DFT results

When BaMgPF (P4/nmm, #129) (calculated at 600 K) is calculated with r2SCAN meta-GGA, the v_median of heat carriers along the axis of smallest κ is 2.0 km/s and the median lifetime of heat-carrying phonons along the direction of lowest thermal conductivity is 35 ps.
We ran r²SCAN+rVV10 on CsIn₇S₉ (Pmmn, #59) (calculated at 300 K) and found that its v_median of heat carriers along the axis of smallest κ is 0.93 km/s and its median lifetime of heat-carrying phonons along the direction of lowest thermal conductivity is 13 ps.
When CaMnSbO₆ (P3̄1c, #163) (calculated at 600 K) is calculated with r²SCAN+U, the median group velocity v_g of the heat carriers in the direction of maximum thermal conductivity is 2.5 km/s and the κ-weighted median phonon lifetime for transport along the most conductive direction is 3.3 ps.
We ran r2SCAN meta-GGA on Y₄N₂SeS₂ (C2/m, #12) (calculated at 300 K) and found that its v_median of heat carriers along the axis of smallest κ is 2.0 km/s and its median lifetime of heat-carrying phonons along the direction of lowest thermal conductivity is 14 ps.
We ran r2SCAN meta-GGA on YCuF5 (C2/c) (at 300 K) and found that its median group velocity v_g of the heat carriers in the direction of maximum thermal conductivity is 3.1 km/s and its κ-weighted median phonon lifetime for transport along the most conductive direction is 1.2 ps.
When CaGeWO₆ (P3̄1c, #163) (calculated at 300 K) is calculated with r2SCAN meta-GGA, the median group velocity v_g of the heat carriers in the direction of maximum thermal conductivity is 2.4 km/s and the κ-weighted median phonon lifetime for transport along the most conductive direction is 8.7 ps.
We ran r2SCAN meta-GGA on RbErO2 (R-3m) (at 600 K) and found that its v_median of heat carriers along the axis of smallest κ is 1.6 km/s and its median lifetime of heat-carrying phonons along the direction of lowest thermal conductivity is 5.4 ps.
We ran r2SCAN meta-GGA on AgInW₂O₈ (silver indium tungstate) (P2/c, #13) (calculated at 300 K) and found that its v_median of heat carriers along the axis of smallest κ is 1.1 km/s and its median lifetime of heat-carrying phonons along the direction of lowest thermal conductivity is 4.8 ps.
When CdAl₄P₄Se (R3m, #160) (calculated at 300 K) is calculated with r2SCAN meta-GGA, the v_median of heat carriers along the axis of smallest κ is 2.4 km/s and the median lifetime of heat-carrying phonons along the direction of lowest thermal conductivity is 60 ps.
When GeS₂ (germanium disulfide) (Ibam, #72) (calculated at 300 K) is calculated with r²SCAN+rVV10, the median group velocity v_g of the heat carriers in the direction of maximum thermal conductivity is 5.6 km/s and the κ-weighted median phonon lifetime for transport along the most conductive direction is 4.6 ps.
When MgAlB14 (Imma) (at 300 K) is calculated with r2SCAN meta-GGA, the median group velocity v_g of the heat carriers in the direction of maximum thermal conductivity is 5.7 km/s and the κ-weighted median phonon lifetime for transport along the most conductive direction is 4.8 ps.
We ran r2SCAN meta-GGA on MgB₂O₄ (magnesium metaborate) (Pbcn, #60) (calculated at 600 K) and found that its median group velocity v_g of the heat carriers in the direction of maximum thermal conductivity is 5.1 km/s and its κ-weighted median phonon lifetime for transport along the most conductive direction is 0.39 ps.
We ran r2SCAN meta-GGA on KErO₂ (R3̄m, #166) (calculated at 300 K) and found that its median group velocity v_g of the heat carriers in the direction of maximum thermal conductivity is 2.4 km/s and its κ-weighted median phonon lifetime for transport along the most conductive direction is 9.1 ps.
We ran r2SCAN meta-GGA on K₂LiCoH₆ (P3̄m1, #164) (calculated at 300 K) and found that its median group velocity v_g of the heat carriers in the direction of maximum thermal conductivity is 3.7 km/s and its κ-weighted median phonon lifetime for transport along the most conductive direction is 8.8 ps.
When CrSnSe₃ (P2₁/m, #11) (calculated at 300 K) is calculated with r²SCAN+rVV10, the v_median of heat carriers along the axis of smallest κ is 1.4 km/s and the median lifetime of heat-carrying phonons along the direction of lowest thermal conductivity is 110 ps.
When Ba2MnO3F (P4/nmm) (at 300 K) is calculated with r²SCAN+U, the v_median of heat carriers along the axis of smallest κ is 2.0 km/s and the median lifetime of heat-carrying phonons along the direction of lowest thermal conductivity is 15 ps.
We ran r2SCAN meta-GGA on Nb2Se (C2/m) (at 300 K) and found that its median group velocity v_g of the heat carriers in the direction of maximum thermal conductivity is 1.9 km/s and its κ-weighted median phonon lifetime for transport along the most conductive direction is 10 ps.
When FeVSe2 (P-4m2) (at 300 K) is calculated with r²SCAN+rVV10, the v_median of heat carriers along the axis of smallest κ is 1.1 km/s and the median lifetime of heat-carrying phonons along the direction of lowest thermal conductivity is 60 ps.
We ran r²SCAN+rVV10 on Ba₂YAlS₅ (Cmc2₁, #36) (calculated at 600 K) and found that its median group velocity v_g of the heat carriers in the direction of maximum thermal conductivity is 1.7 km/s and its κ-weighted median phonon lifetime for transport along the most conductive direction is 4.1 ps.
When RuBi4I2 (I4/m) (at 300 K) is calculated with r²SCAN+rVV10, the v_median of heat carriers along the axis of smallest κ is 0.91 km/s and the median lifetime of heat-carrying phonons along the direction of lowest thermal conductivity is 20 ps.
We ran r2SCAN meta-GGA on Nd4O4Se3 (Amm2) (at 300 K) and found that its median group velocity v_g of the heat carriers in the direction of maximum thermal conductivity is 1.6 km/s and its κ-weighted median phonon lifetime for transport along the most conductive direction is 8.2 ps.
We ran r²SCAN+U on manganite (manganese oxyhydroxide) (calculated at 600 K) and found that its v_median of heat carriers along the axis of smallest κ is 2.7 km/s and its median lifetime of heat-carrying phonons along the direction of lowest thermal conductivity is 6.0 ps.
When NdBi₂O₄I (P4/mmm, #123) (calculated at 300 K) is calculated with r2SCAN meta-GGA, the median group velocity v_g of the heat carriers in the direction of maximum thermal conductivity is 1.6 km/s and the κ-weighted median phonon lifetime for transport along the most conductive direction is 11 ps.
We ran r2SCAN meta-GGA on AlAsO₄ (aluminum arsenate) (I4̄, #82) (calculated at 600 K) and found that its v_median of heat-carrying phonons is 3.4 km/s.
When Bi2Sb2S3 (R-3m) (at 300 K) is calculated with r²SCAN+rVV10, the median group velocity v_g of the heat carriers in the direction of maximum thermal conductivity is 1.1 km/s and the κ-weighted median phonon lifetime for transport along the most conductive direction is 11 ps.
When YInTeSe (R3m) (at 300 K) is calculated with r²SCAN+rVV10, the median group velocity v_g of the heat carriers in the direction of maximum thermal conductivity is 1.2 km/s and the κ-weighted median phonon lifetime for transport along the most conductive direction is 8.3 ps.
When TlCuPO₄ (C2/c, #15) (calculated at 300 K) is calculated with r2SCAN meta-GGA, the median group velocity v_g of the heat carriers in the direction of maximum thermal conductivity is 1.3 km/s and the κ-weighted median phonon lifetime for transport along the most conductive direction is 1.1 ps.
When LaP₅O₁₄ (lanthanum pentaphosphate) (P2₁/c, #14) (calculated at 300 K) is calculated with r2SCAN meta-GGA, the v_median of heat-carrying phonons is 2.3 km/s.
We ran r2SCAN meta-GGA on AgScSi2O6 (C2/c) (at 300 K) and found that its v_median of heat carriers along the axis of smallest κ is 1.6 km/s and its median lifetime of heat-carrying phonons along the direction of lowest thermal conductivity is 3.6 ps.
When δ-Sb₂Te (calculated at 300 K) is calculated with r²SCAN+rVV10, the median group velocity v_g of the heat carriers in the direction of maximum thermal conductivity is 1.0 km/s and the κ-weighted median phonon lifetime for transport along the most conductive direction is 8.9 ps.
We ran r²SCAN+rVV10 on InTe (R3m) (at 300 K) and found that its v_median of heat carriers along the axis of smallest κ is 0.73 km/s and its median lifetime of heat-carrying phonons along the direction of lowest thermal conductivity is 73 ps.
When NbS₂Br₂ (P1̄, #2) (calculated at 300 K) is calculated with r²SCAN+rVV10, the median group velocity v_g of the heat carriers in the direction of maximum thermal conductivity is 2.2 km/s and the κ-weighted median phonon lifetime for transport along the most conductive direction is 15 ps.